First-principles data

Crystal & Symmetry & Functional & Energy above the convex hull [meV atom⁻¹] & Atomisation energy per atom [eV/atom] & Density of states at the Fermi level [per eV per atom] & Band value of the electronic specific heat coefficient [mJ/(mol K²)] & Crystal density [g/cm³] & SOC-corrected formation energy [eV/atom] \\
\hline
CeAcVN₄ & Cmcm, #63 & r²SCAN & 41 & 5.86 & 0.07 & 1.05 & 8.06 & -1.390 \\